high-pressure orthorhombic FeP4 / r²SCAN (remark: signs depend on the cell's orientation) / d14 (SHG): -48.7 pm/V
GaAlSeS [P3m1] / r²SCAN (remark: signs depend on the cell's orientation) / d22 (SHG): 10.0 pm/V / d33 (SHG): 8.16 pm/V / d31 (SHG): -5.10 pm/V
orthorhombic intermetallic BaSrMgBi2 [Cmc21] / r²SCAN (remark: signs depend on the cell's orientation) / d32 (SHG): 21.1 pm/V / d33 (SHG): -16.3 pm/V / d31 (SHG): -4.55 pm/V
orthorhombic barium zinc tin sulfide BaZnSnS4 [Fdd2] / r²SCAN (remark: signs depend on the cell's orientation) / d32 (SHG): 9.36 pm/V / d33 (SHG): -8.25 pm/V / d31 (SHG): -6.28 pm/V
orthorhombic C1 Cs1 N7 [P212121] / r²SCAN (remark: signs depend on the cell's orientation) / d14 (SHG): -0.76 pm/V
tetragonal Ge1 Mo1 O8 Y2 [I-4] / r²SCAN (remark: signs depend on the cell's orientation) / d14 (SHG): 3.05 pm/V / d31 (SHG): 1.29 pm/V
cubic cadmium zinc sulfide Cd3ZnS4 [P-43m] / r²SCAN (remark: signs depend on the cell's orientation) / d14 (SHG): 14.4 pm/V
Na3Ca3GaP4 [P63mc] / r²SCAN (remark: signs depend on the cell's orientation) / d33 (SHG): 24.1 pm/V / d31 (SHG): -14.8 pm/V
BaAl4O7 [Pmn21] / r²SCAN (remark: signs depend on the cell's orientation) / d32 (SHG): 0.15 pm/V